According to HSE12s, AuSnAs [No. 156] has a volume of the unit cell (3 atoms) of 65.02 Å³. At the DFT (r2SCAN) level, LuScSe2O6F2 [Pm] shows a volume of the unit cell (12 atoms) of 181.9 Å³. According to PET-OMat-S (machine-learned potential), Y2ScInN4 [No. 160] has a volume of the unit cell (hexagonal axes) of 323.5 Å³, a number of formula units Z of 3 and a volume per atom of 13.48 Å³. At the DFT-PBE level, Ga2TeS2 [No. 1] shows a volume of the unit cell (10 atoms) of 270.1 Å³. At the r²SCAN+rVV10 level, V5Ge [No. 189] shows a volume of the unit cell (6 atoms) of 80.64 Å³ and a volume per atom of 13.44 Å³. At the DFT-PBEsol level, ordered Ga0.5Al0.5N [No. 166] shows a volume of the unit cell (hexagonal axes, 24 atoms) of 212.3 Å³. At the DFT (r2SCAN) level, ordered Sn0.1Si0.4Ge0.5 [No. 44] shows a volume of the unit cell of 451.6 Å³ and a number of atoms in the cell of 20. According to N12, Sr3Se2Te [No. 164] has a volume of the unit cell of 192.5 Å³ and a number of atoms in the cell of 6. According to r²SCAN+rVV10, Be2HCl3 [No. 63] has a volume of the unit cell of 499.4 Å³ and a number of formula units Z of 4. According to r²SCAN+rVV10, In31HfTe16S32 [No. 1] has a volume of the unit cell (80 atoms) of 2478 Å³ and a volume per atom of 30.97 Å³. According to MACE-MPA-0 (machine-learned potential), Lu2MnCo2 [Immm] has a volume of the unit cell of 170.5 Å³ and a number of formula units Z of 2. At the r²SCANh level, FeIn2Th4RuAs2O10 [No. 115] shows a volume of the unit cell of 328.2 Å³ and a number of atoms in the cell of 20. At the r²SCAN+rVV10 level, LiAg3Ti2Se6 [No. 157] shows a volume of the unit cell of 260.9 Å³ and a number of atoms in the cell of 12. According to AM05, ordered Sn1.5Si1.5Pb [No. 156] has a volume of the unit cell (8 atoms) of 242.0 Å³. At the DFT (r2SCAN) level, Dy2W3O12 [C2/c] shows a volume of the unit cell of 911.9 Å³, a number of formula units Z of 4 and a volume per atom of 13.41 Å³. At the DFT-PBEsol level, Tl4C2Se5S [No. 1] shows a volume of the unit cell of 303.3 Å³, a number of formula units Z of 1 and a volume per atom of 25.27 Å³. At the DFT (r2SCAN) level, LaTaO4 [No. 88] shows a volume of the unit cell of 339.5 Å³ and a number of formula units Z of 4. At the DFT (r2SCAN) level, LaRhH6 [No. 166] shows a volume of the unit cell (hexagonal axes) of 222.5 Å³ and a number of atoms in the cell of 24. At the r²SCAN+rVV10 level, Nd3CNCl2 [R3m] shows a volume of the unit cell (hexagonal axes) of 462.2 Å³, a number of formula units Z of 3 and a volume per atom of 22.01 Å³. At the DFT-PBEsol level, TlVC2 [No. 160] shows a volume of the unit cell (hexagonal axes, 12 atoms) of 170.6 Å³. According to PW91, KTl2Bi [Fm-3m] has a volume of the unit cell of 543.7 Å³ and a number of formula units Z of 4. According to OFR2, Ti3Ni [No. 123] has a volume of the unit cell (4 atoms) of 59.50 Å³. At the DFT-PBEsol level, ZrSi2N4 [No. 11] shows a volume of the unit cell (14 atoms) of 173.3 Å³. According to hybrid DFT (HSE06), Ca3MgRh4N4 [I-42m] has a volume of the unit cell of 369.2 Å³ and a number of formula units Z of 2. At the DFT (r2SCAN) level, Li4Zn3S5 [I-4m2] shows a volume of the unit cell (Z = 2) of 416.6 Å³. At the WC level, 2H-SiC [No. 186] shows a volume of the unit cell of 42.06 Å³ and a number of formula units Z of 2. At the DFT (r2SCAN) level, Ni3SiC [No. 221] shows a volume of the unit cell (5 atoms) of 51.70 Å³. According to DFT (r2SCAN), Rb3AlH6 [No. 225] has a volume of the unit cell of 682.7 Å³, a number of atoms in the cell of 40 and a volume per atom of 17.07 Å³. According to DFT-PBEsol, CaAg3In [No. 107] has a volume of the unit cell (Z = 2) of 218.8 Å³. At the DFT (r2SCAN) level, LiCu2P [No. 164] shows a volume of the unit cell of 103.4 Å³, a number of formula units Z of 2 and a volume per atom of 12.92 Å³. At the DFT (r2SCAN) level, CaPtInGa [No. 36] shows a volume of the unit cell of 333.3 Å³ and a number of formula units Z of 4. According to r²SCAN+SOC, MgZrAu2 [No. 194] has a volume of the unit cell (8 atoms) of 152.8 Å³.